Simulation summary

Task: estimate the r2SCAN result for Hf2RuPt5 (Pbam).
Answer: DOS at the Fermi level (SOC included) 0.56 per eV per atom and spin-orbit-corrected cohesive energy E_coh 6.49 eV per atom

Q: What does r2SCAN give for Sr2Pt6SbAs (Pmmn)?
A: The DOS at the Fermi level (SOC included) is 0.39 per eV per atom.